Simulation summary

compound & symmetry & method & result \\
\hline
CsLi$_2$I$_2$Cl & Cmcm, #63 & r2SCAN+rVV10 & volume of the conventional unit cell 809.8 Å³; number of formula units Z 4; volume per atom 33.74 Å³ \\
Ga$_2$PSb & P$\bar{4}$m2, #115 & DFT (PBE) & volume of the conventional unit cell 100.7 Å³; number of formula units Z 1; volume per atom 25.17 Å³ \\
Mg$_2$Sc$_3$GaO$_8$ & R$\bar{3}$m, #166 & DFT (PBEsol) & volume of the conventional unit cell (hexagonal axes) 484.3 Å³; number of formula units Z 3 \\
ScBiSb$_2$Se$_6$ & Cm, #8 & MACE-MPA-0+D3(BJ) (machine-learned potential) & volume of the conventional unit cell 523.5 Å³; number of formula units Z 2 \\
WMoRu6 & P-3m1 & r2SCAN meta-GGA & volume of the conventional unit cell 224.1 Å³; number of formula units Z 2 \\
In$_3$BP$_4$ & R3m, #160 & PET-MAD-S 1.6 (machine-learned potential) & volume of the conventional unit cell (hexagonal axes) 531.9 Å³; number of formula units Z 3 \\
Sc$_2$RhN & P4mm, #99 & DFT (PBEsol) & volume of the conventional unit cell 220.6 Å³; number of atoms in the cell 16 \\
Cs2AgRhCl6 & Fm-3m & DFT (PBEsol) & volume of the conventional unit cell 1004 Å³; number of atoms in the cell 40 \\